Calculated properties

Formula & Symmetry & Theory & Result \\
\hline
Mo2ScBi3O12 & C2/c & r2SCAN & 6s orbital population per Bi atom (occupied states) 1.8; bismuth 6s band centre (filled states only, valence band top at zero) -7.74 eV; 6p orbital population per Bi atom (occupied states) 1.2; bismuth 6p band centre (filled states only, valence band top at zero) -3.65 eV; 3d orbital population per Sc atom (occupied states) 1.1; scandium 3d band centre (filled states only, valence band top at zero) -2.57 eV \\
AgCu7 & C2/m & r2SCAN & g(E_F) 0.29 per eV per atom \\
HfAg2MgSe4 & I-4 & HSE12s & Debye temperature derived from elastic moduli 161.8 K \\
Ag(100) grown on cubic CdS(100), coincidence cell 2 & - & r2SCAN+rVV10 & shortest interatomic distance across the interface 2.70 Å; interface dipole potential -0.360 eV \\